First-principles data

r2SCAN gives Mg2BiN [P63/mmc] a plasma frequency along a of 7.69 eV, a plasma frequency along b of 7.69 eV and a plasma frequency along c of 0.22 eV.
r2SCAN+rVV10 gives AuBi2 [P-3m1] a plasma frequency along a of 7.84 eV, a plasma frequency along b of 7.84 eV, a plasma frequency along c of 6.66 eV and a highest plasma frequency of any direction of 7.84 eV.
r2SCAN+rVV10 predicts that In11S16 [P-4m2] has a plasma frequency along a of 2.13 eV, a plasma frequency along b of 2.13 eV, a plasma frequency along c of 1.78 eV and a highest plasma frequency of any direction of 2.13 eV.